Calculated properties

compound & space group & case & functional & remark & result \\
\hline
(11-20) CsPdO6I surface & P312, #149 & 10.3 Å thin film & r²SCAN+D3(BJ)-ATM & - & E_vac − E_VBM 6.2 eV \\
FeCo3 & Fm-3m & dilute Sn solute & r2SCAN meta-GGA & it replaces Co; with a chemical potential of 0.0 eV for the replaced atom & solution energy referenced to the solute's elemental chemical potential 0.68 eV \\
Na4MnCr3Se8 & R-3m, #166 & - & HSE06 hybrid DFT & - & theoretical bandgap Eg for a single spin orientation 2.69 eV \\
FeCoNi2 & P4/mmm, #123 & - & GAM & - & DOS near EF (about ±0.4 eV) 0.860 states/eV per atom; spin polarization near EF -69.10 %; maximum atom-resolved spin moment 2.999 Bohr magnetons \\